Computed values

1. AgInGeTe4 [I-4, tetragonal]: r2SCAN+rVV10 shifted to the HSE06 gap calculated onset above band gap 0.15 eV, onset of direct absorption at 10 per μm 1.92 eV, direct absorption at 589 nm 32 per μm, efficiency of an ideal solar cell 0.5 μm thick by direct absorption 28.0 %
2. MgMnCl6 [C2]: r2SCAN+U+rVV10 shifted to the HSE06 gap calculated onset above band gap 0.27 eV, onset of direct absorption at 10 per μm 2.46 eV, direct absorption at 589 nm 0.00 per μm, efficiency of an ideal solar cell 0.5 μm thick by direct absorption 13.9 %